Simulation summary

compound, symmetry, system, theory, remark, result
Pt2Ni, "I4/mmm, no. 139", -, r²SCAN, -, absolute value of the spin moment μS at the Ni site (SOC included) 1.02 Bohr magnetons; absolute value of the spin moment μS at the Pt site (SOC included) 0.31 Bohr magnetons; total spin magnetic moment with spin-orbit coupling 1.56 μB per formula unit
CsCu2Cl3, Cmcm, electrons, HSE06 + spin-orbit coupling, -, thermoelectric power at 900 K and a carrier density of 1e+18 cm⁻³ -518 uV/K; thermoelectric power at 900 K and a carrier density of 1e+19 cm⁻³ -322 uV/K; thermoelectric power at 900 K and a carrier density of 1e+20 cm⁻³ -143 uV/K
baddeleyite-type hafnia, -, palladium interstitial, r²SCAN with HSE06 band edges, -, "0–0 transition energy for hole capture starting from charge state +1 2.93 eV; Franck–Condon relaxation energy on hole trapping by the +1 charge state 1.31 eV; mean phonon energy ħω for hole capture at q = +1 54 meV; Huang–Rhys factor (lower bound) for hole capture in the +1 charge state 24.3; classical barrier for nonradiative hole capture in charge state +1 0.50 eV; Eem (radiative h⁺ capture, initial charge +1) 1.63 eV"
lithium trihydrogen selenite (Li(H2SeO3)(HSeO3)), "Pc, no. 7", -, r²SCAN, -, dE_g/dP 13.4 meV/GPa; calculated V(dE_g/dV) -0.39 eV; calculated dE_g^dir/d ln V -0.56 eV; bulk modulus 28.9 GPa
P3121 Te(10-10) on Pnnm OsAs2(101), -, -, r²SCAN+rVV10, -, interface separation energy 1.76 J/m²; minimum interfacial distance 2.64 Å; interface dipole (ID) -0.408 eV
V2EuSr2O8, "R-3m, no. 166", -, r²SCAN, -, 2p-projected electron count per O site in the occupied bands 4.9; centroid of the occupied O 2p PDOS (E_VBM = 0) -5.51 eV
Ti5Pd, Cmmm, -, r²SCAN, without LO-TO splitting, maximum zone-center phonon frequency (no LO-TO splitting) 277 cm^-1
La3SiN, "Pnma, no. 62", -, r²SCAN+rVV10, -, mean imaginary part of the interband dielectric function from 800 to 2500 nm 22
RhNi2Te2, "P21/m, no. 11", -, HSE06, -, highest Ni on-site moment magnitude within atom-centered spheres 0.74 Bohr magnetons; highest Rh on-site moment magnitude within atom-centered spheres 0.27 Bohr magnetons
C6H14ClNO5, "P21, no. 4", -, r²SCAN+rVV10, -, distance to the convex hull 180 meV/atom; cohesive energy (E_coh) 4.25 eV atom⁻¹; density ρ 1.60 g/cm^3
Sn3Ba2O8, "C2/m, no. 12", hydrogen interstitial, HSE06, further charges may be stable, (+/0) CTL above the VBM 3.81 eV; (+/0) CTL below the CBM 0.05 eV; (0/-) CTL above the VBM 3.85 eV; (0/-) CTL below the CBM 0.01 eV
Bi2ZnCaSr, "Cmc21, no. 36", at a temperature of 600 K, r²SCAN+rVV10, -, 3rd-order/2nd-order force ratio in percent for thermal displacements with classical statistics 30; percent of heat-carrying phonon scattering due to four-phonon processes 18; coherence contribution to lattice thermal conductivity in percent 18
Sc5TeSe5, C2/m, -, r²SCAN, -, V/N 22.9 Å³ per atom
Sn2MgY, "P4/mmm, no. 123", -, r²SCAN, -, hyperbolic window width 0.00 eV; mean imaginary part of the interband dielectric function from 800 to 2500 nm 38
AcCoNbO6, C2, -, r²SCAN+U, -, V/N 13.6 Å³ per atom
TaTi3Li2O8, "P4332, no. 212", -, r²SCAN, -, Poisson's ratio (Hill) 0.297; longitudinal wave speed cL in a polycrystal 6.556 km/s; polycrystalline transverse sound velocity 3.523 km/s; θD from elastic constants 528.7 K
ZnVTi4, "C2/m, no. 12", -, r²SCAN, -, TMF 544 K; ΘCW -544 K
orthorhombic yttrium indium oxide, -, -, r²SCAN, -, stiffness matrix element C11 330 GPa; stiffness matrix element C12 135 GPa; stiffness matrix element C13 129 GPa; stiffness matrix element C22 181 GPa; stiffness matrix element C23 118 GPa; stiffness matrix element C33 267 GPa
C6H20N3O8P, "P21, no. 4", -, HSE06, -, calculated smallest direct gap 6.15 eV; calculated band gap including spin-orbit coupling 6.11 eV
CrTlF3, "P4/mbm, no. 127", -, HSE06, -, highest Cr on-site moment magnitude within atom-centered spheres 3.11 Bohr magnetons
Ta3TeI4Br3, "P3m1, no. 156", -, r²SCAN+rVV10, -, DOS effective mass md* of the conduction band 6.4 m₀; effective density of states in the conduction band at 300 K 4e+20 per cm³; CB1–CB2 separation 0.91 eV; hole effective mass 7.2 m₀; density-of-states mass md* for holes 14 m₀; effective density of states in the valence band at 300 K 1.3e+21 per cm³
Co5FrSe8, "C2/m, no. 12", -, r²SCAN, -, calculated energy gap 0.00 eV
Zr2Sc3, "C2/m, no. 12", -, r²SCAN, -, ΔEf 0.03 eV atom⁻¹
Zr2BaF10, "C2/c, no. 15", "(010) surface plane, top layer 2 F, then BaF2, from the bulk band edges", HSE06, -, surface ionization energy 10.31 eV